[DFT-PBEsol] Hf2WTaC4 [C2/m]: cell volume (Z = 2) = 180.6 Å³
[DFT-PBE] SrHfO3 (strontium hafnate) [Imma]: unit-cell volume = 280.9 Å³, number of atoms in the cell = 20
[DFT-r2SCAN] SnGaMg2Sr2 [Pmc2_1]: volume of the conventional unit cell = 341.3 Å³, number of atoms in the cell = 12
[DFT (LDA)] ZrTiSi2 [Pmn21]: volume of the unit cell (8 atoms) = 124.4 Å³
[MS1] NbCu4 [I4/m]: conventional cell volume = 126.5 Å³, number of atoms in the cell = 10
[MACE-MPA-0 (machine-learned potential)] Sc2SSe2 [P-6m2]: cell volume V (Z = 1) = 127.3 Å³, volume per atom = 25.45 Å³
[DFT-r2SCAN] Cs2Mg3Nb2S9 [P1]: unit cell volume (Z = 1) = 498.9 Å³, volume per atom = 31.18 Å³
[PET-MAD-S 1.6 (machine-learned potential)] SrPdH6 [R-3m]: unit-cell volume (hexagonal axes, Z = 3) = 248.9 Å³, volume per atom = 10.37 Å³
[DFT-r2SCAN] VTi2Hf [P4/mmm]: unit cell volume (Z = 1) = 72.04 Å³, volume per atom = 18.01 Å³
[DFT-PBEsol] CuAu-ordered Ga0.5In0.5Sb: cell volume V = 126.3 Å³, number of atoms in the cell = 4
[DFT-r2SCAN] GaPd3 [I4/mcm]: volume of the conventional unit cell = 235.8 Å³, number of formula units Z = 4
[r²SCAN+D3(BJ)] ReVW2S8 [Imm2]: volume of the unit cell = 421.7 Å³, number of atoms in the cell = 24
[SG4] Ni3InSnSe2 [R-3m]: unit-cell volume (hexagonal axes, 21 atoms) = 344.6 Å³
[MACE-MPA-0 (machine-learned potential)] ordered Ba0.5Sr0.5RuO3 [Amm2]: volume of the unit cell (20 atoms) = 263.8 Å³
[DFT-PBEsol] NaInTe2 [C2]: cell volume (8 atoms) = 257.4 Å³
[r²SCAN+rVV10] Pb3Sb2Te2S4 [R-3m]: cell volume V (hexagonal axes, 33 atoms) = 921.4 Å³
[DFT-PBEsol] Nb2Ta2TiN5 [C2/m]: volume of the conventional unit cell (Z = 2) = 206.1 Å³, volume per atom = 10.30 Å³
[EAM (force field)] 4H-Au [P63/mmc]: cell volume = 67.90 Å³, number of atoms in the cell = 4
[DFT-PBEsol] CoFeGe4 [Cmmm]: unit cell volume (Z = 2) = 195.2 Å³
[DFT-PBE] AgCoAs4 [R-3m]: unit cell volume (hexagonal axes) = 335.4 Å³, number of atoms in the cell = 18
[optB88-vdW] Mo2W2SeTe7 [P3m1]: cell volume = 317.7 Å³, number of formula units Z = 1
[rev-vdW-DF2] Pb2TeI2 [R-3m]: volume of the conventional unit cell (hexagonal axes, 15 atoms) = 590.5 Å³
[DFT-PBEsol] TaAl12 [Im-3]: unit cell volume (26 atoms) = 441.2 Å³, volume per atom = 16.97 Å³
[GFN1-xTB (tight binding)] wurtzite aluminum arsenide: unit cell volume (4 atoms) = 86.75 Å³, volume per atom = 21.69 Å³
[PET-MAD-S 1.6 (machine-learned potential)] Ca3SbBr3 [Pm-3m]: cell volume (Z = 1) = 226.7 Å³
[SevenNet-l3i5+D3(BJ) (machine-learned potential)] C6H6BrNO [P2_1]: unit cell volume = 311.0 Å³, number of formula units Z = 2, volume per atom = 10.37 Å³
[r²SCAN+U+rVV10] TiNiF6 [R-3]: cell volume V (hexagonal axes, Z = 3) = 287.0 Å³
[MACE-MPA-0 (machine-learned potential)] SnTi2O6 [Ima2]: unit cell volume = 708.5 Å³, number of formula units Z = 4, volume per atom = 19.68 Å³
[DFT-PBEsol] ZrHf5B3N2 [P1]: volume of the unit cell = 152.8 Å³, number of atoms in the cell = 11, volume per atom = 13.89 Å³
[DFT-r2SCAN] ZrSm2PbO7 [Imma]: conventional cell volume = 615.6 Å³, number of formula units Z = 4, volume per atom = 13.99 Å³
[DFT-r2SCAN] Rh2Pt [Pnma]: unit cell volume (Z = 4) = 170.9 Å³, volume per atom = 14.24 Å³
[DFT (LDA)] Rh2PtCuAl4 [R-3m]: unit cell volume (hexagonal axes, 24 atoms) = 314.9 Å³, volume per atom = 13.12 Å³